Simulation summary

r2SCAN run on Al4CoFe2 in No. 139 finished: bulk modulus = 113 GPa
PET-OMat-S (machine-learned potential) run on NbPt3 in No. 139 finished: bulk modulus = 246 GPa